{"compound": "C12H16CaK2N12O16", "space_group": "C2/m", "system": "S on N's site, site 4g at 0 0.15 0, in equilibrium with the phases into which the crystal would decompose", "method": "r2SCAN+rVV10 with HSE06 band edges", "remark": "further charges may be stable", "defect formation energy at mid-gap [eV]": 3.05}
{"compound": "MoSi2-type Au₂Al", "system": "(101) facet, film 15.6 angstroms in thickness", "method": "r2SCAN+SOC", "WF [eV]": 4.8}